HfTiIr4Zn2 (P4/mmm) by r2SCAN -> cell volume 117.8 Å³, number of atoms in the cell 8
HgGa2Se4 (P-42m) by r2SCAN+D3(BJ) -> cell volume (7 atoms) 179.6 Å³, volume per atom 25.66 Å³
Ca2MgTe3 (Cmcm) by PET-OMAD-S (machine-learned potential) -> cell volume 864.1 Å³, number of formula units Z 4
Mg2RhSi (P63/mmc) by PBEsol -> cell volume 132.0 Å³, number of formula units Z 2
TaPd2 (Immm) by optPBE-vdW -> cell volume (Z = 2) 96.07 Å³
Mn2IrN (P-6m2) by PBEsol -> cell volume 39.69 Å³, number of atoms in the cell 4
NaCaLaF6 (P3) by PBEsol -> cell volume 118.4 Å³, number of atoms in the cell 9
HfS (P63mc) by PBE -> cell volume (4 atoms) 83.03 Å³, volume per atom 20.76 Å³